## NaCd2ScF8 (Cmmm)
r²SCAN shifted to the HSE06 gap results
refractive index n (λ → ∞): 1.48
ion-clamped dielectric constant: 2.18
refractive index at a wavelength of 589 nm: 1.49
Δn(λ → ∞): 0.035
birefringence at a wavelength of 589 nm: 0.036
constringence: 72

## KNaRuCl6 (P-31c)
r²SCAN+rVV10 shifted to the HSE06 gap results
refractive index n (λ → ∞): 1.87
ion-clamped dielectric constant: 3.50
refractive index at a wavelength of 589 nm: 1.76
Δn(λ → ∞): 0.043
birefringence at a wavelength of 589 nm: 0.379
direct optical absorption onset E_onset at 1 μm⁻¹: 1.88 eV